{"compound": "P2-NaCoO2", "space_group": "P63/mmc", "method": "r2SCAN+U", "density [g/cm3]": 5.06, "E_compound − E_competing phases [meV per atom]": 13}